W2GaC (R-3m) by HSE06 -> volume of the unit cell (hexagonal axes, Z = 3) 157.6 Å³, volume per atom 13.14 Å³
hexagonal Zr3Ti3Sn2 (P-6m2) by MACE-MPA-0 (machine-learned potential) -> cell volume (8 atoms) 160.3 Å³, volume per atom 20.04 Å³
monoclinic Pb3Zn2S5 (C2/m) by MACE-MPA-0 (machine-learned potential) -> volume of the conventional unit cell 516.3 Å³, number of atoms in the cell 20, volume per atom 25.81 Å³
Mg2Zn3Se5 (R3m) by MACE-MPA-0 (machine-learned potential) -> unit cell volume (hexagonal axes) 754.6 Å³, number of formula units Z 3
triclinic C12H4F4I2O2 (P-1) by PET-MAD-S 1.6+D3(BJ) (machine-learned potential) -> unit cell volume (24 atoms) 332.6 Å³, volume per atom 13.86 Å³
monoclinic MgCu2SnSSe3 (Cm) by r²SCAN -> conventional cell volume (Z = 2) 369.7 Å³
L12 yttrium trialuminide by PBE -> unit cell volume 77.38 Å³, number of atoms in the cell 4, volume per atom 19.35 Å³
monoclinic TiRhSn (Cm) by r²SCAN -> volume of the unit cell (Z = 4) 222.0 Å³